First-principles data

Formula	Symmetry	Theory	Result
In₄Bi₂SeS	#22	HISS	unit cell volume 856.8 Å³; number of formula units Z 4
cubic barium difluoride	-	GGA-PBE	unit cell volume (Z = 4) 246.4 Å³; volume per atom 20.53 Å³
chalcopyrite cadmium germanium diphosphide	#122	r²SCAN	unit cell volume 359.0 Å³; number of atoms in the cell 16
rock-salt caesium hydride	#225	r²SCANh	unit cell volume (Z = 4) 259.7 Å³
MgHg2SSe2	P3m1	BEEF-vdW	unit cell volume (Z = 1) 139.1 Å³
Sc3HfGa2C2	P3m1	GGA-PBEsol	unit cell volume 132.0 Å³; number of atoms in the cell 8
Cd₃Al₂GaSb₃Te₃	#8	r²SCAN	unit cell volume (Z = 2) 766.9 Å³
LiIrO₄	#65	r²SCAN	unit cell volume 128.3 Å³; number of atoms in the cell 12